Simulation summary

Calculations on rhombohedral ScCu3S3 (R-3, no. 148) with HSE06 yield a conventional cell volume (hexagonal axes, 42 atoms) of 695.9 Å³.
With MACE-MPA-0 (machine-learned potential), we obtain for ScBN2 (P3m1) a cell volume V (Z = 4) of 157.7 Å³.
With r2SCAN, we obtain for monoclinic Hf2BiKO6 (Cm, no. 8) a unit cell volume of 275.4 Å³ and a number of atoms in the cell of 20.
With rev-vdW-DF2, we obtain for rhombohedral Hf25Te52 (R-3, no. 148) a conventional cell volume (hexagonal axes) of 7106 Å³ and a number of atoms in the cell of 231.